{"compound": "rhombohedral Ta2MnAl3", "space_group": "#166", "method": "r²SCAN", "hull distance [meV atom⁻¹]": 0.0, "energy of cohesion [eV/atom]": 5.35, "DOS at EF [per eV per atom]": 0.50, "Sommerfeld constant without mass enhancement [mJ/(mol K²)]": 7.02, "mass density [g/cm^3]": 9.05, "spin-orbit-corrected formation energy per atom [eV/atom]": -0.368}